DFT results

DFT (r2SCAN) run on WRuN in C2/m finished: unit cell volume (12 atoms) = 137.9 Å³